Computed values

Q: What does hybrid DFT (HSE06) give for a F-for-O substitution in glassy La0.2Al0.2O0.6 (site average at E_F = E_v, μ values from the F2 and O2 molecules) (remark: this method failed its lab check; a learned potential made the glass)?
A: The formation energy of the +1 charge state is -3.58 eV.